{"formula": "ordered Zr₀.₅Ti₀.₅B₂", "sg": "P6/mmm", "xc": "PBEsol+DMFT", "electronic specific heat coefficient [mJ/(mol K²)]": 0.840}
{"formula": "Ag₇Au₃Al", "sg": "P3m1", "xc": "r²SCAN", "energy above hull (E_hull) [meV per atom]": 98, "atomization energy per atom [eV atom⁻¹]": 3.11, "electronic density of states at the Fermi level N(E_F) [per eV per atom]": 0.31, "unenhanced Sommerfeld coefficient γ [mJ/(mol K²)]": 7.9, "volumetric mass density [g/cm^3]": 11.47, "spin-orbit-corrected formation energy per atom [eV atom⁻¹]": -0.022}
{"formula": "Mg₃Ga₁₂Al", "sg": "P4/mmm", "xc": "r²SCAN", "energy above hull (E_hull) [meV per atom]": 92, "atomization energy per atom [eV atom⁻¹]": 2.67, "electronic density of states at the Fermi level N(E_F) [per eV per atom]": 0.32, "unenhanced Sommerfeld coefficient γ [mJ/(mol K²)]": 12.0, "volumetric mass density [g/cm^3]": 5.51}
{"formula": "SrLaRu2Ge2", "sg": "P4mm", "xc": "PBEsol+DMFT", "electronic specific heat coefficient [mJ/(mol K²)]": 12.546}
{"formula": "NdCuAl₃", "sg": "I4mm", "xc": "r²SCAN", "energy above hull (E_hull) [meV per atom]": 0.0, "electronic density of states at the Fermi level N(E_F) [per eV per atom]": 0.25, "unenhanced Sommerfeld coefficient γ [mJ/(mol K²)]": 2.90, "volumetric mass density [g/cm^3]": 5.08}
{"formula": "ScTi₃Cu₂", "sg": "P4mm", "xc": "r²SCAN", "energy above hull (E_hull) [meV per atom]": 77, "atomization energy per atom [eV atom⁻¹]": 4.38, "electronic density of states at the Fermi level N(E_F) [per eV per atom]": 0.77, "unenhanced Sommerfeld coefficient γ [mJ/(mol K²)]": 10.92, "volumetric mass density [g/cm^3]": 5.39}
{"formula": "Ba₃Au₃In₈", "sg": "C2/m", "xc": "r²SCAN", "energy above hull (E_hull) [meV per atom]": 90, "atomization energy per atom [eV atom⁻¹]": 3.08, "electronic density of states at the Fermi level N(E_F) [per eV per atom]": 0.47, "unenhanced Sommerfeld coefficient γ [mJ/(mol K²)]": 15.5, "volumetric mass density [g/cm^3]": 8.38, "spin-orbit-corrected formation energy per atom [eV atom⁻¹]": -0.546}
{"formula": "La₂InGe₂", "sg": "Pbam", "xc": "r²SCAN", "energy above hull (E_hull) [meV per atom]": 14, "atomization energy per atom [eV atom⁻¹]": 4.46, "electronic density of states at the Fermi level N(E_F) [per eV per atom]": 0.38, "unenhanced Sommerfeld coefficient γ [mJ/(mol K²)]": 4.40, "volumetric mass density [g/cm^3]": 6.71}
{"formula": "SnSiSe₃", "sg": "P3̄1m", "xc": "r2SCAN+rVV10", "energy above hull (E_hull) [meV per atom]": 49, "atomization energy per atom [eV atom⁻¹]": 3.72, "electronic density of states at the Fermi level N(E_F) [per eV per atom]": 0.38, "unenhanced Sommerfeld coefficient γ [mJ/(mol K²)]": 4.50, "volumetric mass density [g/cm^3]": 4.99, "spin-orbit-corrected formation energy per atom [eV atom⁻¹]": -0.440}
{"formula": "V", "sg": "Im-3m", "xc": "r²SCAN", "average linear thermal expansion coefficient at 300 K [ppm/K]": 8.145, "Grüneisen coefficient at a temperature of 300 K": 1.562, "constant-pressure heat capacity at 300 K [J/(mol K)]": 24.65, "entropy S at T = 298.15 K [J/(mol K)]": 30.61, "measured": "linear thermal expansion coefficient 8.3 10⁻⁶/K (bcc, 273 to 373 K), Grüneisen parameter 1.29, heat capacity 24.9 J/(mol K) (bcc, 298 K), standard entropy 28.94 J/(mol K) (298 K)"}
{"formula": "Ti₆IrPd", "sg": "I4/mmm", "xc": "r²SCAN", "energy above hull (E_hull) [meV per atom]": 55, "atomization energy per atom [eV atom⁻¹]": 5.34, "electronic density of states at the Fermi level N(E_F) [per eV per atom]": 1.02, "unenhanced Sommerfeld coefficient γ [mJ/(mol K²)]": 19.28, "volumetric mass density [g/cm^3]": 7.61, "spin-orbit-corrected formation energy per atom [eV atom⁻¹]": -0.421}
{"formula": "NiRhAl₂", "sg": "Pmma", "xc": "r²SCAN", "energy above hull (E_hull) [meV per atom]": 27, "atomization energy per atom [eV atom⁻¹]": 5.21, "electronic density of states at the Fermi level N(E_F) [per eV per atom]": 0.42, "unenhanced Sommerfeld coefficient γ [mJ/(mol K²)]": 3.96, "volumetric mass density [g/cm^3]": 7.13}